First-principles data

1. CInTaTi in P-6m2: GGA-PBEsol volume of the conventional unit cell (Z = 2) 118.9 Å³, volume per atom 14.86 Å³
2. Zr4P3O in Cmmm: SOGGA volume of the conventional unit cell 260.8 Å³, number of atoms in the cell 16